First-principles data

1. CSi15 in Amm2: GFN1-xTB (tight binding) unit-cell volume (32 atoms) 651.4 Å³